Computed values

| Formula | Space group | Functional | Result |
|---|---|---|---|
| rubidium tantalum antimonide (RbTaSb2) | No. 15 | r2SCAN meta-GGA | unit-cell volume (16 atoms) 580.0 Å³ |
| intermetallic Co3Cu | No. 71 | DFT (PBEsol) | unit-cell volume 85.18 Å³; number of atoms in the cell 8; volume per atom 10.65 Å³ |
| iridium lithium mercury germanide (Ir8Li3HgGe4) | No. 139 | r2SCAN meta-GGA | unit-cell volume (32 atoms) 445.2 Å³; volume per atom 13.91 Å³ |
| molybdenum sulfide (MoS3) | No. 74 | DFT (PBEsol) | unit-cell volume (Z = 4) 297.3 Å³ |